With r²SCAN+rVV10, we obtain for Sr4SbSe2Cl (I4/mmm) an electron band mass of 0.39 m_e.
Calculations on TaFeP (Pnma, #62) with r2SCAN yield a 5d-projected electron count per Ta site in the occupied bands of 4.2, an occupied Ta 5d band center relative to the Fermi level of -3.65 eV, a 3d-projected electron count per Fe site in the occupied bands of 7.1, an occupied Fe 3d band center relative to the Fermi level of -2.14 eV, a 3p-projected electron count per P site in the occupied bands of 3.6 and an occupied P 3p band center relative to the Fermi level of -5.99 eV.
Calculations on Na<sub>2</sub>MgI<sub>4</sub> (I4/mmm, #139) with TASK yield an orientationally averaged effective hole mass (harmonic average) of 1.101 m_e.
Calculations on the (11-20) surface of SrNiCuSi (P-6m2) (4.0 Å film) with HISS (remark: doubtful) yield a DOS within ~0.2 eV of E<sub>F</sub> of 0.683 states/eV per atom.
With r²SCAN+U, we obtain for Na<sub>2</sub>FeIrO<sub>6</sub> (Cm, #8) an incompressibility of 135 GPa.
Calculations on Cs<sub>2</sub>MnPo<sub>2</sub> (Ibam, #72) with r²SCAN+rVV10 yield a 5p-projected electron count per Cs site in the occupied bands of 6.0, a centre of gravity of the occupied Cs 5p states with respect to the top of the valence band of -8.74 eV, a 3d-projected electron count per Mn site in the occupied bands of 5.4, a centre of gravity of the occupied Mn 3d states with respect to the top of the valence band of -2.75 eV, a 6p-projected electron count per Po site in the occupied bands of 5.1 and a centre of gravity of the occupied Po 6p states with respect to the top of the valence band of -1.20 eV.
With PET-OMATPES (a learned potential that was trained on r²SCAN), at its own relaxed structure and not DFT's, we obtain for β-K2SO4-type Ba<sub>2</sub>SiO<sub>4</sub> a formation energy per atom of -3.29 eV/atom. Measurements on it find a formation enthalpy of -2287.8 kJ/mol (298 K).
With r2SCAN, we obtain for NaGaO<sub>2</sub> (R-3m, #166) (at 600 K) a cubic-to-harmonic force ratio in percent at classical thermal displacements of 23, a four-phonon share of heat-carrying phonon scattering in per cent of 11 and a coherences' conductivity κ<sub>C</sub> as a percentage of total lattice thermal conductivity of 7.
With r²SCAN+U shifted to the HSE06 gap, we obtain for Sr3Ti2VO9 (C2/m) a refractive index at 589 nm for light polarized at 48° to b of 2.30, a refractive index at 589 nm for light polarized at 42° to b of 2.31 and a refractive index at 589 nm for light polarized at 44° to a of 2.34.
Calculations on YPd<sub>14</sub>Sn (P4/mmm, #123) with r2SCAN yield a resistivity × MFP, worst axis of 14.8 ×10⁻¹⁶ Ω m².
With r²SCAN+U, we obtain for BaNi(SeO<sub>3</sub>)<sub>2</sub> (Pnma, #62) a formation energy per atom of -1.63 eV/atom.
Calculations on a nitrogen atom occupying an oxygen lattice site (NO) in Pb<sub>2</sub>O<sub>3</sub> (R-3, #148) with r²SCAN+rVV10 with HSE06 band edges (remark: further charges may be stable) yield a zero-phonon line for electron capture in charge state 0 of 1.37 eV, a reorganisation energy λ for electron capture by a centre of charge 0 of 0.48 eV, a mean energy of the phonons coupled to electron capture by a center of charge 0 of 45 meV, a classical barrier for nonradiative electron capture in the 0 charge state of 0.41 eV, an E<sub>em</sub> (radiative e⁻ capture, initial charge 0) of 0.89 eV and a full width at half maximum of the emission band at 300 K for electron capture at charge 0 of 0.41 eV.
With r2SCAN, we obtain for the CsUO<sub>2</sub>(SeO<sub>3</sub>)Cl (010) surface (P2<sub>1</sub>/c, #14) (top layer a half layer of Cs, then O, Cl, 2 O, USe, O, O, O, O, USe, 2 O, Cl, O, 2 Cs and O, from the bulk band edges) an E<sub>vac</sub> − E<sub>VBM</sub> of 6.68 eV.
Calculations on PdIr<sub>2</sub>S<sub>4</sub> (Pnma, #62) with r2SCAN yield an energy offset between the first and second valence bands of 0.00 eV.
Calculations on MgGaAlO<sub>4</sub> (P4<sub>1</sub>22, #91) with r2SCAN (remark: without LO-TO splitting) yield a maximum zone-center phonon frequency (no LO-TO splitting) of 785 cm⁻¹.
Calculations on CN<sub>6</sub>O (Pnma, #62) (+2.25% biaxial strain in the (001) plane, other dimensions held) with HSE06+D3(BJ) yield a theoretical energy band gap of 4.94 eV.
Calculations on a hexagonal Hf (0001)/tetragonal MnPt (101) stack with r²SCAN+rVV10 yield an ideal work of separation of 4.18 J/m^2, a shortest interatomic distance across the interface of 2.60 Å and a contact potential difference Φ(Hf) − Φ(MnPt) of -0.38 eV.
Calculations on holes in Ba3Cu2Sc2O5S2 (I4/mmm) with r²SCAN + spin-orbit coupling yield a thermoelectric power (TEP) at 300 K with doping of 1e+18 per cubic centimetre of 611 μV/K, a thermoelectric power (TEP) at 300 K with doping of 1e+19 per cubic centimetre of 413 μV/K, a thermoelectric power (TEP) at 300 K with doping of 1e+20 per cubic centimetre of 219 μV/K and a thermoelectric power (TEP) at 300 K with doping of 1e+21 per cubic centimetre of 49 μV/K.
Calculations on Fe4Si (I4/m) with r²SCAN + spin-orbit coupling yield a spin magnetization of 2.02 T.
With r2SCAN, we obtain for DyNiGa4 (Cmcm) a 5d-projected electron count per Dy site in the occupied bands of 2.3, an occupied Dy 5d band center relative to the Fermi level of -2.97 eV, a 3d-projected electron count per Ni site in the occupied bands of 8.9, an occupied Ni 3d band center relative to the Fermi level of -2.44 eV, a 4s-projected electron count per Ga site in the occupied bands of 1.1 and an occupied Ga 4s band center relative to the Fermi level of -6.67 eV.
With BEEF-vdW, we obtain for a sheet of TaPtS2Se2 (Cm) (3 layers) a cleaving energy of 0.24 J/m^2.
With PBEsol, we obtain for RbPrSe<sub>2</sub> (R-3m, #166) (+0.8% biaxial strain in the (10-10) plane) a theoretical energy band gap of 0.00 eV.
Calculations on K<sub>2</sub>Sm<sub>2</sub>IrO<sub>7</sub> (R-3c, #167) (at 600 K) with r2SCAN yield a frequency ω at which the normalized cumulative κ<sub>L</sub> reaches 50% of 46 cm⁻¹ and a frequency ω at which the normalized cumulative κ<sub>L</sub> reaches 90% of 128 cm⁻¹.
Calculations on the Be<sub>2</sub>HgZnSe<sub>4</sub> (010) surface (Cm, #8) (7.7 Å film) with HSE06 yield an average nearest-neighbor distance of 2.272 Å, a geometric slab thickness excluding atomic radii of 6.779 Å and a minimum nearest-neighbour distance of 2.165 Å.
Calculations on 1T-VSe<sub>2</sub> with r²SCAN+rVV10 yield an energy barrier for interlayer sliding of 2.46 meV/Å² and an interlayer sliding barrier (at the harder gap if there are two) of 2.46 meV/Å².
Calculations on TlAgO(SeO<sub>4</sub>) (C2/c, #15) with r2SCAN yield a formation energy per atom of -0.64 eV/atom.
With r2SCAN, we obtain for RbKCdSn (Amm2) a theoretical minimum direct band gap with spin-orbit coupling of 0.51 eV.
Calculations on Sr<sub>2</sub>CuZn (R3m, #160) (+1.2% uniaxial strain along [11-20]) with vdW-DF3-opt2 yield a theoretical energy band gap of 0.00 eV.
With HSE06, we obtain for Rb<sub>2</sub>InBi (Cmcm, #63) (on the lattice of Rb2AuBi) a lowest zone-centre optic mode frequency (negative when imaginary) of -85.47 cm⁻¹.
Calculations on a cubic Ta<sub>3</sub>Al<sub>2</sub>C (100)/cubic LaSe (100) stack with r²SCAN+rVV10 yield an ideal work of separation of 1.99 J/m^2, a shortest interatomic distance across the interface of 2.67 Å and a contact potential difference Φ(Ta<sub>3</sub>Al<sub>2</sub>C) − Φ(LaSe) of 1.95 eV.
With revPBE+D3, we obtain for pyrite-type PtSb2 (Pa-3) an elastic tensor component C<sub>33</sub> of 244 GPa, an elastic tensor component C<sub>44</sub> of 51.3 GPa and an elastic tensor component C<sub>66</sub> of 51.3 GPa. Experiment gives it a C44 of 59 GPa (pyrite, single crystal, 298 K, ultrasonic pulse-echo).
Calculations on Cs<sub>3</sub>PaF<sub>8</sub> (C2/c, #15) with r2SCAN yield an E<sub>hull</sub> of 0.0 meV atom⁻¹, a cohesive energy (E<sub>coh</sub>) of 4.93 eV/atom, a density of 4.82 g/cc and a formation energy E<sub>f</sub> calculated with spin–orbit coupling (SOC) of -3.651 eV/atom.